First-principles data

AlAs, carbon–carbon defect pair (C_As–C_As); r2SCAN (remark: at or just beyond a band edge in HSE06); charge-state transition level (−/2−) referenced to the VBM -0.19 eV
MgO, magnesium-site sodium; DD-RSH-CAM (remark: further charges may be stable); charge-state transition level (0/−) referenced to the VBM 1.80 eV; charge-state transition level (0/−) under the CBM 6.76 eV
YVO4 [I41/amd], F on O's site; r²SCAN with HSE06 band edges (remark: further charges may be stable); charge-state transition level (+/0) referenced to the VBM 3.46 eV; charge-state transition level (+/0) under the CBM 1.03 eV
beta-NaFeO2-type ZnGeN2, germanium interstitial; r²SCAN with HSE06 band edges (remark: further charges may be stable); charge-state transition level (2+/+) referenced to the VBM 2.38 eV; charge-state transition level (2+/+) under the CBM 0.87 eV; charge-state transition level (+/0) referenced to the VBM 2.43 eV; charge-state transition level (+/0) under the CBM 0.82 eV
ordered Ga0.125Al0.875N [Cm], nitrogen-on-aluminum antisite, 4b site (0.25, 0.25, 0.5); HSE06; charge-state transition level (−/2−) referenced to the VBM 3.87 eV; charge-state transition level (−/2−) under the CBM 1.36 eV; charge-state transition level (2−/3−) referenced to the VBM 4.00 eV; charge-state transition level (2−/3−) under the CBM 1.23 eV; charge-state transition level (3−/4−) referenced to the VBM 5.16 eV; charge-state transition level (3−/4−) under the CBM 0.07 eV
Ga2TeS2 [I41md], tellurium-on-gallium antisite; DD-RSH-CAM (remark: further charges may be stable); charge-state transition level (−/3−) referenced to the VBM 2.36 eV; charge-state transition level (−/3−) under the CBM 1.13 eV
WMgSr2O6 [I4/m], vacant strontium site; r²SCAN with HSE06 band edges (remark: further charges may be stable); charge-state transition level (2+/−) referenced to the VBM 0.69 eV; charge-state transition level (2+/−) under the CBM 3.77 eV; charge-state transition level (−/2−) referenced to the VBM 1.12 eV; charge-state transition level (−/2−) under the CBM 3.34 eV
NaCl-type MgSe, vacant selenium site; HSE06 (remark: further charges may be stable); charge-state transition level (2+/+) referenced to the VBM 1.87 eV; charge-state transition level (2+/+) under the CBM 0.79 eV; charge-state transition level (+/0) referenced to the VBM 2.12 eV; charge-state transition level (+/0) under the CBM 0.53 eV
ScGa7N8 [Cm], V on Sc's site; r²SCAN with HSE06 band edges (remark: further charges may be stable); charge-state transition level (2+/+) referenced to the VBM 1.70 eV; charge-state transition level (2+/+) under the CBM 1.68 eV; charge-state transition level (+/0) referenced to the VBM 2.33 eV; charge-state transition level (+/0) under the CBM 1.05 eV
ZnCu2SiTe2S2 [C2], tellurium-site nitrogen; r²SCAN with HSE06 band edges; charge-state transition level (0/−) referenced to the VBM 0.08 eV; charge-state transition level (0/−) under the CBM 1.70 eV
Ta2MgO6 [Pbcn], tantalum-site tungsten; DD-RSH-CAM; charge-state transition level (+/0) referenced to the VBM 4.28 eV; charge-state transition level (+/0) under the CBM 2.85 eV; charge-state transition level (0/−) referenced to the VBM 5.85 eV; charge-state transition level (0/−) under the CBM 1.29 eV; charge-state transition level (−/2−) referenced to the VBM 6.05 eV; charge-state transition level (−/2−) under the CBM 1.09 eV
cubic Hf3N4, nitrogen-site phosphorus; DD-RSH-CAM; charge-state transition level (2+/0) referenced to the VBM 0.52 eV; charge-state transition level (2+/0) under the CBM 1.36 eV
1T-ZrS2, zirconium-site aluminum; r²SCAN+rVV10 with HSE06 band edges (remark: further charges may be stable); charge-state transition level (+/−) referenced to the VBM 0.23 eV; charge-state transition level (+/−) under the CBM 1.45 eV
TaKS5 [P21/c], hydrogen at an interstitial site; r²SCAN with HSE06 band edges; charge-state transition level (+/−) referenced to the VBM 1.09 eV; charge-state transition level (+/−) under the CBM 1.33 eV
orthorhombic BaF2 [Pnma], Y on Ba's site; r²SCAN with HSE06 band edges; charge-state transition level (+/0) referenced to the VBM 8.23 eV; charge-state transition level (+/0) under the CBM 0.89 eV; charge-state transition level (0/−) referenced to the VBM 8.40 eV; charge-state transition level (0/−) under the CBM 0.72 eV
In2AuCuS4 [Fmm2], vacant sulfur site, Wyckoff position 8c at (0, 0.25, 0.1); r²SCAN with HSE06 band edges (remark: further charges may be stable); charge-state transition level (2+/0) referenced to the VBM 0.65 eV; charge-state transition level (2+/0) under the CBM 1.10 eV